Formula, Symmetry, Method, Magnetic moment [μB/atom]
Bi₂IBr, C2/m, rev-vdW-DF2, 0.00